Task: estimate the DFT (r2SCAN) result for BiSn2Te2 (I4/mmm).
Answer: total magnetic moment per atom 0.0 Bohr magnetons per atom

Q: What does DFT (r2SCAN) give for perovskite CaNiH₃?
A: The total magnetic moment per atom is 0.0 Bohr magnetons per atom.

Q: What does DFT (r2SCAN) give for Zr₂HgBiN (P3̄m1, #164)?
A: The total magnetic moment per atom is 0.0 Bohr magnetons per atom.

Task: estimate the DFT (r2SCAN) result for HoCuAsH (P4/nmm, #129) (remark: 4f moments left out).
Answer: total magnetic moment per atom 0.0 Bohr magnetons per atom